Calculated properties

According to DFT (PBEsol), LaCoPoO6 (#149) (under biaxial strain of +3% in the (0001) plane) (remark: without LO-TO splitting) has a highest-frequency Γ mode without LO–TO splitting of 627 cm⁻¹.